[r2SCAN with HSE06 band edges] Li₄GeO₄ (space group Cmcm), H interstitial, defect formation energy minimized over growth conditions: defect formation energy at the valence band maximum (q = +1) = -1.77 eV, defect formation energy at the valence band maximum (q = 0) = 3.24 eV, defect formation energy at the valence band maximum (q = -1) = 7.07 eV